According to PBEsol, Ca2MgSi3 (Pnnm) has a ΔEf of -0.45 eV atom⁻¹.